| Compound | Method | Remark | AF thermal conductivity at 300 K [W/m·K] | Coefficient of thermal diffusivity at 300 K [mm²/s] |
|---|---|---|---|---|
| amorphous Si95Al5 oxynitride with 24% N | r2SCAN+rVV10 | a learned potential made the glass; this method failed its lab check; its conductivities tend to be low | 1.00 | 0.555 |
| a-Si59C30H11 (at.%, 2.535 g/cm3) | r2SCAN+rVV10 | a learned potential made the glass; this method failed its lab check; its conductivities tend to be low | 0.833 | 0.429 |
| amorphous 66SnO2·29ZnO·5SiO2 | r2SCAN+rVV10 | a learned potential made the glass; this method failed its lab check; its conductivities tend to be low | 0.785 | 0.316 |
| amorphous Ge49In20Se31 | r2SCAN+rVV10 | a learned potential made the glass; this method failed its lab check; its conductivities tend to be low | 0.244 | 0.158 |